Computed values

La2RuAlO6 (P4/mmm) | PET-OMAD-S (machine-learned potential) | unit cell volume (Z = 1) 116.1 Å³ | volume per atom 11.61 Å³
LaSc2Br3At6 (Cm) | PET-MAD-S 1.6+D3(BJ) (machine-learned potential) | unit cell volume 916.0 Å³ | number of atoms in the cell 24
GeSi5C5Sn (P3m1) | rev-vdW-DF2 | volume of the unit cell (Z = 1) 156.0 Å³ | volume per atom 13.00 Å³
TiSn2S5Se (P3m1) | HSE06+D3(BJ) | conventional cell volume 188.1 Å³ | number of formula units Z 1 | volume per atom 20.90 Å³